Calculated properties

Crystal; Space group; Method; ε1 at 633 nm; Absorptive part ε2 of the complex permittivity for 633 nm light
OsHfGe; P-62m; r²SCAN; 11; 11
Sc3OsAl3Si2; P-62m; r²SCAN; 12; 22
Ga2Au3Mg3; C2/m; r²SCAN; -26; 19
AuMg11Ba; C2/m; r²SCAN; -22; 16